{"compound": "BaRhPt2Ga4", "space_group": "R-3m", "method": "r²SCAN", "energy of formation [eV/atom]": -0.72}
{"compound": "monoclinic hafnium oxide", "method": "HSE06", "lattice thermal conductivity in its best direction at 300 K by the Boltzmann equation in HSE06 [W/(m K)]": 12.73}
{"compound": "(10-10) Sr2Pt3Zn6 surface", "space_group": "P-62m", "system": "6.7 Å film", "method": "PET-OMat-S (machine-learned potential)", "surface energy [J/m2]": 0.76}
{"compound": "AgAuS", "space_group": "P2_1/m", "method": "HSE06", "lattice constant a [Å]": 4.419, "lattice constant b [Å]": 6.010, "lattice constant c [Å]": 5.874, "density [g/cm³]": 7.589, "mean distance to the nearest neighbour [Å]": 2.392, "mean distance from S to its 4 nearest neighbours [Å]": 2.415, "observed": "AgAuS (petrovskaite): density = 9.44 g/cm³ (X-ray density)"}
{"compound": "Ba2GeTe2S2", "space_group": "P2_1/m", "system": "at 600 K", "method": "r²SCAN+rVV10", "lattice thermal conductivity (a) [W/(m K)]": 0.56, "lattice thermal conductivity (b) [W/(m K)]": 0.74, "lattice thermal conductivity (c) [W/(m K)]": 0.61}
{"compound": "Co3B2", "space_group": "P2_1/c", "method": "r²SCAN", "density [g/cm³]": 7.95, "energy above competing phases [meV/atom]": 36, "cohesive energy [eV/atom]": 5.51, "states at Fermi level [per eV per atom]": 0.32}
{"compound": "Sr3AgGa2", "space_group": "Cmmm", "method": "r²SCAN", "nearest neighbours (Sr–Ga) [Å]": 3.32, "nearest neighbours (Sr–Ag) [Å]": 3.36}
{"compound": "Tl2BiInBr6", "space_group": "R3", "method": "r²SCAN+rVV10", "energy above hull [meV/atom]": 83, "cohesive energy [eV/atom]": 2.71, "density [g/cm³]": 5.68, "formation energy with spin-orbit coupling [eV/atom]": -0.757}
{"compound": "WCo7", "space_group": "Fm-3m", "method": "r²SCAN", "interband ε2 (3 eV)": 22, "interband ε2 (5 eV)": 5.9}
{"compound": "CuCoOS", "space_group": "P2_1/m", "method": "r²SCAN", "electrons per atom (filled shells, Cu 3d)": 9.2, "band centre from the Fermi level (filled shells, Cu 3d) [eV]": -2.79, "electrons per atom (filled shells, Co 3d)": 7.5, "band centre from the Fermi level (filled shells, Co 3d) [eV]": -2.71, "electrons per atom (filled shells, O 2p)": 5.1, "band centre from the Fermi level (filled shells, O 2p) [eV]": -4.43}
{"compound": "RbSr2PuO5", "space_group": "Immm", "method": "HSE06", "calculated band gap [eV]": 2.86}
{"compound": "Ti2FeCu", "space_group": "P4/mmm", "method": "r²SCAN", "shear modulus [GPa]": 54.5, "Young's modulus [GPa]": 144, "Poisson ratio": 0.33, "density [g/cm³]": 6.43, "hydrostatic bulk modulus [GPa]": 138, "universal anisotropy index": 0.03}